Simulation summary

| formula | symmetry | system | method | result |
|---|---|---|---|---|
| AlAu₆Zr₂ | C2/m | - | r²SCAN | ε′(633 nm) 4.8; ε″(633 nm) 21 |
| Au₆RhSc₂ | C2/m | - | r²SCAN | electric field gradient Vzz at Sc 0.75 ×10²¹ V/m²; EFG asymmetry (Sc) 0.28; size of the Sc NMR quadrupolar coupling CQ 3.97 MHz; frequency of the uppermost Sc NQR line 0.845 MHz; electric field gradient Vzz at Rh -10.0 ×10²¹ V/m²; EFG asymmetry (Rh) 0.62 |
| CSe₂ | P4₂/mnm | 1.5 GPa | HSE06 | calculated min. direct gap 2.486 eV |
| NbYN₂ | P6₃/mmc | (0001) biaxial strain, ε = +1.5% | r²SCAN | strain energy 8.734 meV per atom; average in-plane normal stress (+ tensile, − compressive) 7.545 GPa |
| Ga₃Pt₃Ni₂ | P6₃/mcm | - | r²SCAN | volume-specific absorption cross-section σ_abs/V of a small sphere in H₂O (400–700 nm) 18 μm²/μm³; volume-specific absorption cross-section σ_abs/V of a small sphere in H₂O (700–1350 nm) 5.8 μm²/μm³ |
| AlSrB₂O₆ | R-3 | - | MACE-MPA-0 (machine-learned potential) | lowest zone-center optical phonon frequency (negative if imaginary) 100.1 cm^-1 |
| α-BeCl₂ | - | Sc_Be, under the most favorable growth conditions for the defect | r2SCAN+rVV10 with HSE06 band edges | defect formation energy with EF halfway between the VBM and CBM 1.96 eV |
| Tc₃Sc₅B₄ | Pmmm | - | r²SCAN | calculated electronic band gap 0.00 eV |
| TaTi₃ZrN₅ | R3m | - | r²SCAN | volume 10.2 Å3/atom |
| PtCu₂Y₂Sr₂BaO₁₀ | Cm | - | r²SCAN | elastic constant C46 2.2 GPa |
| Mg₂BaN₂ | I4/mmm | - | r²SCAN | energy above the convex hull 59 meV per atom; cohesive energy 3.77 eV atom⁻¹; calculated density 4.50 g/cc |
| Mg₃SeO₆ | R-3 | - | r²SCAN | hydrostatic pressure coefficient of the energy gap 54.8 meV/GPa; calculated hydrostatic deformation potential of the gap (dE_g/dlnV) -8.06 eV; calculated derivative of the smallest direct gap with respect to ln V -8.66 eV; inverse volume compressibility 147 GPa |
| Ga₂ZnSeS₃ | Cm | - | LDA | volume 20.4 Å3/atom |
| Ga₃CuAs₂Se₂ | P-4m2 | - | r²SCAN | ΔHf -0.51 eV atom⁻¹ |
| Ca₀.₇₅Ce₀.₂₅Rh₂ | Fd-3m | disordered solid solution | r²SCAN | volume 17.6 Å3/atom |
| AcCeRb₂Te₄ | P2/m | - | r2SCAN+rVV10 | actinium 5f occupation number per atom 0.4; occupied Ac 5f band center relative to the valence band maximum -2.64 eV; tellurium 5s occupation number per atom 1.7; occupied Te 5s band center relative to the valence band maximum -10.21 eV; tellurium 5p occupation number per atom 4.8; occupied Te 5p band center relative to the valence band maximum -1.86 eV |